Simulation summary

Compound & Space group & Functional & Result \\
\hline
Ac2FeAlO6 & Fm-3m & r²SCAN+U & maximum local magnetic moment 3.99 Bohr magnetons; magnetisation μ0M 0.00 T; min(E_non-FM) − EFM -16 meV per magnetic atom \\
BiRuTaO7 & No. 4 & r²SCAN+rVV10 & maximum local magnetic moment 1.35 Bohr magnetons; magnetisation μ0M 0.00 T; min(E_non-FM) − EFM -31 meV per magnetic atom \\
La2Th2Pu & No. 71 & r²SCAN+rVV10 & maximum local magnetic moment 5.38 Bohr magnetons; magnetisation μ0M 0.00 T; absolute value of the spin polarization at EF 0.00 %; min(E_non-FM) − EFM -59 meV per magnetic atom \\